## AuInSe2 in I-42m
r2SCAN+rVV10 results
mean on site force constant (Au): 122 N/m
mean on site force constant (In): 118 N/m
mean on site force constant (Se): 130 N/m